Computed values

## MoS₂/MoTeS heterobilayer
HSE06 with r²SCAN's spin-orbit shift results
calculated Eg(MoTeS): 1.49 eV
calculated Eg(MoS₂): 2.07 eV

## monoclinic Y₄Al₂O₉, magnesium substitutional on yttrium, atomic position 4e: 0.34, 0.13, 0.94
r²SCAN with HSE06 band edges results
remark: further charges may be stable
(0/-) level relative to the valence band maximum: 1.52 eV
(0/-) level's depth below the conduction band minimum: 4.51 eV